Calculated properties

YInTe2 [R3m, rhombohedral] / r²SCAN+rVV10 / bulk modulus (K) 32.9 GPa
Mg2Ni3Rh [R-3m, rhombohedral] / r²SCAN / bulk modulus (K) 142 GPa
Y6Ir2O [P2_1/c, monoclinic] / r²SCAN / bulk modulus (K) 75.3 GPa
LaScGe2O7 [C2, monoclinic] / r²SCAN / bulk modulus (K) 115 GPa